Calculated properties

According to r²SCAN, In6P4AsSb (space group P3m1) (-1% biaxial strain in the (0001) plane) has an ε_zz (z normal to the (0001) plane) of 0.541 %.

According to r²SCAN, 2H-barium nickelate (+2% biaxial strain in the (0001) plane) has an ε_zz (z normal to the (0001) plane) of -0.506 %.

According to r²SCAN+D3(BJ), SrCdAsI (space group R-3m) (+2% biaxial strain in the (0001) plane) has an ε_zz (z normal to the (0001) plane) of -1.394 %.

According to r²SCAN, CdIr2Sn2 (space group P-3m1) (+1% biaxial strain in the (0001) plane) has an ε_zz (z normal to the (0001) plane) of -0.936 %.